First-principles data

r²SCAN+rVV10 predicts that ordered Rb0.5K0.5SnBi (space group P3m1) has a calculated min. direct gap of 0.23 eV and a bandgap calculated with spin–orbit coupling (SOC) of 0.08 eV.